SCAN gives Ti$_4$MoAl$_3$ (I4/mmm) an electronic DOS in a window of about ±0.2 eV centered on the Fermi energy of 0.813 states/eV per atom. DFT (PBEsol) gives RuRhAl (Cmcm) an electronic DOS in a window of about ±0.2 eV centered on the Fermi energy of 1.047 states/eV per atom. rev-vdW-DF2 predicts that a (010)-oriented Sr$_2$Pt$_2$Sn surface (C2/c) (t$_{film}$ = 8.9 Å) has an electronic DOS in a window of about ±0.2 eV centered on the Fermi energy of 0.514 states/eV per atom. DFT-LDA gives Mo$_2$GaC MAX phase (P6$_3$/mmc) an electronic DOS in a window of about ±0.2 eV centered on the Fermi energy of 0.548 states/eV per atom. HSEsol gives Y$_3$NiAg$_2$ (P4/mmm) an electronic DOS in a window of about ±0.2 eV centered on the Fermi energy of 0.534 states/eV per atom. DFT-LDA gives ordered Hf$_{0.5}$Zr$_{0.5}$Ni$_2$B$_2$ (Cmmm) (+2.4% [001]/[010] shear strain) an electronic DOS in a window of about ±0.2 eV centered on the Fermi energy of 0.548 states/eV per atom. AM05 predicts that Ti$_3$Ni$_4$ (I4/mmm) has an electronic DOS in a window of about ±0.2 eV centered on the Fermi energy of 1.064 states/eV per atom.